1. HgSO₄ in No. 31: AM05 unit cell volume (12 atoms) 159.6 Å³
2. BaAuGa in No. 62: GGA-PBEsol unit cell volume 296.9 Å³, number of formula units Z 4
3. Cs2Hg2Br2ICl3 in Pm: r²SCAN unit cell volume 403.7 Å³, number of formula units Z 1
4. MoTaCN in No. 156: GGA-PBEsol unit cell volume 41.03 Å³, number of atoms in the cell 4
5. CeS₂ in No. 225: r²SCAN unit cell volume (12 atoms) 282.1 Å³
6. ZrTa₂Nb₅ in No. 139: GGA-PBEsol unit cell volume 287.8 Å³, number of atoms in the cell 16
7. Cu₃SiO₄ in No. 121: r²SCAN unit cell volume 175.7 Å³, number of atoms in the cell 16
8. hexagonal WC in P-6m2: PBE0 unit cell volume 20.58 Å³, number of atoms in the cell 2, volume per atom 10.29 Å³
9. Ga3PAs2 in I-4m2: r2SCAN+D3(BJ) unit cell volume (Z = 2) 261.5 Å³, volume per atom 21.79 Å³
10. GeS in No. 160: r2SCAN+rVV10 unit cell volume (hexagonal axes) 122.6 Å³, number of atoms in the cell 6, volume per atom 20.44 Å³
11. MgPdBi₂ in No. 64: r2SCAN+rVV10 unit cell volume 781.1 Å³, number of atoms in the cell 32
12. galena (PbS) in No. 225: PET-OMat-S (machine-learned potential) unit cell volume 216.4 Å³, number of formula units Z 4
13. zircon-type LuVO4 in I41/amd: r2SCAN+U unit cell volume 306.2 Å³, number of formula units Z 4
14. PtCu₂P₂ in No. 7: r2SCAN+rVV10 unit cell volume 1119 Å³, number of atoms in the cell 80
15. V₇Ir in No. 139: r2SCAN+rVV10 unit cell volume 209.7 Å³, number of formula units Z 2
16. CrSeBr in No. 216: r2SCAN+rVV10 unit cell volume 1128 Å³, number of atoms in the cell 48